[r²SCAN] Pa2ScB6C3 (P6/mmm): average Bader charge of Pa = 2.04 e, average Bader charge of Sc = 1.60 e, average Bader charge of B = 0.24 e, average Bader charge of C = -2.38 e
[r²SCAN] Ti10GaSb5 (I422): average Bader charge of Ti = 0.96 e, average Bader charge of Ga = -1.27 e, average Bader charge of Sb = -1.67 e
[r2SCAN+rVV10] CdInI3 (C2/m): average Bader charge of Cd = 0.82 e, average Bader charge of In = 0.66 e, average Bader charge of I = -0.49 e
[r²SCAN] Ti3Co2Pd (P4/mmm): average Bader charge of Ti = 1.31 e, average Bader charge of Co = -1.33 e, average Bader charge of Pd = -1.26 e
[r²SCAN] Sr3Zn2Al3 (Cmcm): average Bader charge of Sr = 1.28 e, average Bader charge of Zn = -1.36 e, average Bader charge of Al = -0.38 e
[r²SCAN] LaAu5S4 (P-1): average Bader charge of La = 1.98 e, average Bader charge of Au = 0.13 e, average Bader charge of S = -0.66 e
[r²SCAN] Ta3Cr (Immm): average Bader charge of Ta = 0.10 e, average Bader charge of Cr = -0.30 e
[r²SCAN] Zr2Mn3Ga (P63/mmc): average Bader charge of Zr = 1.14 e, average Bader charge of Mn = -0.41 e, average Bader charge of Ga = -1.05 e
[r2SCAN+rVV10] InUI6 (C2/m): average Bader charge of In = 1.15 e, average Bader charge of U = 1.90 e, average Bader charge of I = -0.51 e
[r2SCAN+U] Cu2Co3Mn3O16 (Cm): average Bader charge of Cu = 1.42 e, average Bader charge of Co = 1.67 e, average Bader charge of Mn = 2.01 e, average Bader charge of O = -0.87 e
[r²SCAN] HfRhCuZn (I-4m2): average Bader charge of Hf = 1.60 e, average Bader charge of Rh = -1.17 e, average Bader charge of Cu = -0.39 e, average Bader charge of Zn = -0.05 e
[r²SCAN] Ba6AuP (P-31c): average Bader charge of Ba = 0.72 e, average Bader charge of Au = -2.28 e, average Bader charge of P = -2.03 e
[r²SCAN] AgBi2NbO6 (P21/c): average Bader charge of Ag = 0.63 e, average Bader charge of Bi = 1.95 e, average Bader charge of Nb = 2.87 e, average Bader charge of O = -1.23 e
[r²SCAN] MnCo5Pt6 (P2/m): average Bader charge of Mn = 0.99 e, average Bader charge of Co = 0.57 e, average Bader charge of Pt = -0.64 e
[r²SCAN] NbFe2Ni8 (C2/m): average Bader charge of Nb = 1.26 e, average Bader charge of Fe = 0.45 e, average Bader charge of Ni = -0.27 e
[r²SCAN] Hf6Co2Pt (Immm): average Bader charge of Hf = 1.12 e, average Bader charge of Co = -2.03 e, average Bader charge of Pt = -2.66 e
[r²SCAN] CaAgRuF6 (P42nm): average Bader charge of Ag = 0.81 e, average Bader charge of Ca = 1.71 e, average Bader charge of Ru = 1.82 e, average Bader charge of F = -0.72 e
[r²SCAN] LaPt2GeSb (P21/m): average Bader charge of La = 1.63 e, average Bader charge of Pt = -1.08 e, average Bader charge of Ge = 0.25 e, average Bader charge of Sb = 0.28 e
[r²SCAN] CaPd2Au10 (Fmmm): average Bader charge of Ca = 1.54 e, average Bader charge of Pd = -0.01 e, average Bader charge of Au = -0.15 e
[r2SCAN+rVV10] Rb4At3Br (Cmmm): average Bader charge of Rb = 0.82 e, average Bader charge of At = -0.80 e, average Bader charge of Br = -0.86 e
[r2SCAN+rVV10] Ba2HgThS5 (Cmc21): average Bader charge of Ba = 1.49 e, average Bader charge of Hg = 0.48 e, average Bader charge of Th = 2.35 e, average Bader charge of S = -1.16 e
[r²SCAN] Y2CuAl7 (P4mm): average Bader charge of Y = 1.57 e, average Bader charge of Cu = -2.60 e
[r²SCAN] HfNb2Ga (Cmcm): average Bader charge of Hf = 1.29 e, average Bader charge of Nb = 0.11 e, average Bader charge of Ga = -1.51 e
[r²SCAN] EuTiF6 (Fm-3m): average Bader charge of Eu = 1.94 e, average Bader charge of Ti = 2.48 e, average Bader charge of F = -0.74 e
[r2SCAN+rVV10] RbNdS2 (R-3m): average Bader charge of Rb = 0.80 e, average Bader charge of Nd = 1.96 e, average Bader charge of S = -1.38 e
[r2SCAN+rVV10] KSe3 (C2): average Bader charge of K = 0.82 e, average Bader charge of Se = -0.27 e
[r2SCAN+rVV10] BaCa2Te3 (P-3m1): average Bader charge of Ba = 1.38 e, average Bader charge of Ca = 1.49 e, average Bader charge of Te = -1.45 e
[r²SCAN] perovskite CaPdH3: average Bader charge of Ca = 1.47 e, average Bader charge of Pd = -0.38 e, average Bader charge of H = -0.36 e
[r2SCAN+rVV10] C16H12Br2N4O2 (P-1): average Bader charge of C = 0.25 e, average Bader charge of H = 0.18 e, average Bader charge of O = -1.23 e, average Bader charge of N = -0.89 e, average Bader charge of Br = -0.07 e
[r2SCAN+rVV10] CuHg2GaTe4 (I-42m): average Bader charge of Cu = 0.23 e, average Bader charge of Hg = 0.14 e, average Bader charge of Ga = 0.70 e, average Bader charge of Te = -0.30 e
[r²SCAN] Ni2Cu3Au4 (C2/m): average Bader charge of Ni = 0.26 e, average Bader charge of Cu = 0.31 e, average Bader charge of Au = -0.36 e
[r2SCAN+rVV10] Rb2Rh3Se4 (Fmmm): average Bader charge of Rb = 0.80 e, average Bader charge of Rh = 0.12 e, average Bader charge of Se = -0.49 e